r²SCAN with HSE06 band edges run on orthorhombic Y2W3O12 (space group Pbcn), substitutional Mg on the Y site, defect formation energy minimized over growth conditions (remark: further charges may be stable) finished: formation energy with the Fermi level at midgap = 1.22 eV
r2SCAN run on LiSr2CuAs2 (space group P-6m2) finished: m*_DOS (electrons) = 0.94 mₑ, Nc at 300 K = 2.3e+19 cm^-3, E_CB2 − E_CB1 = 0.07 eV, mh* = 0.30 mₑ, density of states effective mass of holes = 0.57 mₑ, effective DOS Nv (T = 300 K) = 1.1e+19 cm^-3
MACE-MPA-0 (machine-learned potential) run on Cr2B3 (space group Cmcm) finished: bulk elastic modulus = 306 GPa
r2SCAN run on TbNbO4 (space group I41/amd) finished: absolute ratio of negative- to positive-Grüneisen mode contributions to thermal expansion at 300 K, calculated with r²SCAN = 38 %, direction-averaged CLTE at 300 K (full QHA with r2SCAN) = 3.4 ppm/°C, largest principal value of the r²SCAN thermal expansion tensor at 300 K = 11.4 ppm/°C, lowest principal thermal expansivity at 300 K from r²SCAN = -0.9 ppm/°C, coefficient of linear thermal expansion α along the lowest-expansion axis (300 K, r²SCAN) = -0.9 ppm/°C, axial CTE anisotropy Δα (max − min) at T = 300 K, r2SCAN = 12.3 ppm/°C